Calculated properties

compound	symmetry	functional	remark	result
orthorhombic Zr₃RhO	Cmcm	r2SCAN+rVV10	-	unit cell volume (Z = 4) 333.0 Å³; volume per atom 16.65 Å³
monoclinic In₂Ga₃As₄P	Cm	HSE06	-	unit-cell volume (20 atoms) 489.5 Å³
orthorhombic AlSF	Amm2	HSE06+D3	-	unit-cell volume 120.1 Å³; number of atoms in the cell 6; volume per atom 20.01 Å³
hexagonal MoSn₂	P6₂22	SevenNet-l3i5 (machine-learned potential)	doubtful: it relaxed to a cell whose proportions differ from the given one's by over 8%	volume of the conventional unit cell 181.2 Å³; number of formula units Z 3
orthorhombic GeAsSe	Pnna	r2SCAN+rVV10	-	conventional cell volume (Z = 8) 616.8 Å³; volume per atom 25.70 Å³
tetragonal La₂Pd₂PBiO₂	P4mm	r2SCAN	-	unit-cell volume (Z = 1) 158.4 Å³
tetragonal Rb₂FeBr₅	P4/mmm	r2SCAN+rVV10	-	unit-cell volume 274.5 Å³; number of formula units Z 1
CaAuZn2Ga	Fmm2	vdW-DF3-opt1	-	volume of the unit cell 381.1 Å³; number of atoms in the cell 20
orthorhombic rubidium auride oxide	Pnma	r2SCAN	-	unit-cell volume (20 atoms) 646.6 Å³
orthorhombic CaRhP	Pnma	PBE	-	unit cell volume 211.9 Å³; number of atoms in the cell 12
tetragonal gold(I) chloride	P4₂/ncm	LDA	-	cell volume V (Z = 4) 182.9 Å³; volume per atom 22.86 Å³
cubic Rb₂GeH₆	Fm3̄m	r2SCAN	-	cell volume V 551.5 Å³; number of formula units Z 4
Fe3Co4Al	P4/mmm	r2SCAN	-	cell volume V (8 atoms) 91.28 Å³
trigonal AlB₈	P3̄m1	r2SCAN	-	unit cell volume 212.5 Å³; number of formula units Z 3
tetragonal BaAuZn₂Ga	I4mm	r2SCAN	-	unit-cell volume 222.1 Å³; number of formula units Z 2; volume per atom 22.21 Å³
cubic Ba₄IrPb₁₂	Im3̄m	PBEsol	-	cell volume (Z = 2) 1041 Å³
rhombohedral SrZrO₂	R3m	PBEsol	-	unit cell volume (hexagonal axes, Z = 3) 225.0 Å³; volume per atom 18.75 Å³
orthorhombic Ba₂Sr₂SSe₃	Pmmm	WC	-	unit cell volume 255.8 Å³; number of atoms in the cell 8
tetragonal Sr₂La₂Cu₂CoO₁₀	I4/mmm	r2SCAN	-	volume of the conventional unit cell 406.6 Å³; number of formula units Z 2
rhombohedral bismuth antimonide	R3m	PET-OMAD-S (machine-learned potential)	-	cell volume (hexagonal axes, Z = 3) 193.6 Å³
monoclinic Cs₂HgBr₃Cl	Cm	LDA	-	unit cell volume 494.7 Å³; number of atoms in the cell 14
HfZr2Rh2NiAl3	Amm2	r2SCAN+rVV10	-	volume of the conventional unit cell 296.6 Å³; number of atoms in the cell 18
PtBeSi	F-43m	r2SCAN	-	volume of the conventional unit cell (Z = 4) 171.5 Å³
hexagonal SrRh₃Zn₂	P6/mmm	r2SCAN+SOC	-	cell volume V 104.4 Å³; number of atoms in the cell 6